CoFeTaTi(110) surface (space group F-43m, No. 216), 6.3 Å thick | PBEsol | net magnetic moment: 0.0 μB/atom
Co9ZrHf2 (space group R-3m, No. 166) | r2SCAN | net magnetic moment: 0.9 μB/atom
HfTiO4 (hafnium titanate) (space group P2/c, No. 13) | r2SCAN+U | net magnetic moment: 0.0 μB/atom
RbTl2PuI6 (space group R3) | r2SCAN+U | net magnetic moment: 0.5 μB/atom